Simulation summary

Calculations on Ba2SrRuO6 (Fm-3m) with DFT-r2SCAN yield a net magnetization of 0.2 μ_B/atom. With SCAN+rVV10, we obtain for L12 Fe3Ge (uniaxially strained by -2% along [001]) a net magnetization of 1.9 μ_B/atom. Experimentally, unstrained Fe3Ge (cubic, Pm-3m) has a saturation moment per atom of 1.65 μB. Calculations on MnAsO4 (Pnc2) with r²SCAN+U yield a net magnetization of 0.0 μ_B/atom. With r²SCAN+U, we obtain for Cs2NaTi3F12 (R-3m) a net magnetization of 0.2 μ_B/atom. With r²SCAN+rVV10, we obtain for SrS2C2N2 (C2/c, no. 15) a net magnetization of 0.0 μ_B/atom. With DFT-r2SCAN, we obtain for La3MgCo (Pm-3m) a net magnetization of 0.0 μ_B/atom. Calculations on the Co-Hf-V compound Co4Hf3V (Im-3m, no. 229) with DFT-PBEsol yield a net magnetization of 0.6 μ_B/atom. With WC, we obtain for CoPt4Zn (P4/mmm) a net magnetization of 0.4 μ_B/atom. With DFT-r2SCAN, we obtain for LaFeC2 (Cc) a net magnetization of 0.0 μ_B/atom. Calculations on jokokuite (MnSO4·5H2O) with r²SCAN+U+rVV10 yield a net magnetization of 0.2 μ_B/atom. Calculations on V2CTe2 (R-3m, no. 166) with r²SCAN+rVV10 yield a net magnetization of 0.0 μ_B/atom. Calculations on HgCu2SiSe2S2 (C2, no. 5) with DFT-r2SCAN yield a net magnetization of 0.0 μ_B/atom.